First-principles data

formula	symmetry	case	functional	calculated band gap [eV]
monoclinic K4Cm2(CO3)3F4	C2	-	r2SCAN	4.35
rhombohedral F6GaV	R-3	+2.25% biaxial (0001) strain at constant perpendicular cell length	PBEsol+U+SOC	2.25
tetragonal Mo4Na4O16U	I4_1/a	-	HSE06	2.97
tetragonal BiGa	I4/m	under an applied pressure of 4 GPa	PBEsol	0.00